Computed values

Compound; Symmetry; Functional; Electron mean free path λ at 300 K (r2SCAN) [nm]
Ca2Ni3Si5; Ibam; phonons alone in r2SCAN, at 300 K; 6.2
monoclinic RhPd₃Sb₈; P2/m, no. 10; phonons alone in r2SCAN, at 300 K; 13.1